First-principles data

Q: What does r2SCAN give for S_As at the Pd(001)/GaAs(001) interface (areal density 1.56 × 10¹⁴ cm⁻²) (remark: an idealized interface; this method failed its lab check on Si and Ge)?
A: The shift of the electron barrier (doped less clean) is -0.18 eV.